DFT results

r2SCAN run on Sr5GdYAl(BO3)6 (space group P1, No. 1) finished: unit cell volume (Z = 1) = 386.6 Å³
r2SCAN run on CdGaBO4 (space group I-4, No. 82) finished: unit cell volume (14 atoms) = 164.2 Å³
SCAN run on Al3PBiSb (space group P3m1, No. 156) finished: unit cell volume (Z = 1) = 162.1 Å³
HSE06 run on TlAg2BiCl6 (space group R-3, No. 148) finished: unit cell volume (hexagonal axes, 30 atoms) = 974.3 Å³
r2SCAN run on CrNi (space group P4/mmm) finished: unit cell volume (Z = 1) = 23.30 Å³, volume per atom = 11.65 Å³
PBE run on α-MoO3 (space group Pnma, No. 62) (remark: it relaxed far from the starting structure) finished: unit cell volume (16 atoms) = 242.9 Å³
HSE12s run on Ti4CuNi (space group P4/mmm, No. 123) finished: unit cell volume = 89.17 Å³, number of formula units Z = 1
r²SCAN+rVV10 run on Zn3BeSe4 (space group I-42m, No. 121) finished: unit cell volume = 335.2 Å³, number of atoms in the cell = 16, volume per atom = 20.95 Å³
PET-OMat-S (machine-learned potential) run on CoPtSi4 (space group R-3m, No. 166) finished: unit cell volume (hexagonal axes) = 260.3 Å³, number of formula units Z = 3
r2SCAN run on NdTeF (space group P4/nmm, No. 129) finished: unit cell volume = 134.7 Å³, number of atoms in the cell = 6
r2SCAN run on Ta6In3C4 (space group P-6m2, No. 187) finished: unit cell volume (Z = 1) = 192.5 Å³
r2SCAN run on ζ-V2O5 (space group C2/m, No. 12) finished: unit cell volume (42 atoms) = 523.7 Å³